1. orthorhombic TiCu6Zn5 [Cmmm]: r²SCAN unit cell volume 305.3 Å³, number of atoms in the cell 24
2. orthorhombic Mo3Pt3Co2 [Pmm2]: EAM (force field) unit cell volume 116.0 Å³, number of atoms in the cell 8
3. rhombohedral Mg2Be2ZnTe5 [R3m]: GGA-PBEsol unit cell volume (hexagonal axes, 30 atoms) 669.0 Å³
4. rhombohedral InB4NP4 [R3m]: GFN1-xTB (tight binding) unit cell volume (hexagonal axes) 385.8 Å³, number of formula units Z 3, volume per atom 12.86 Å³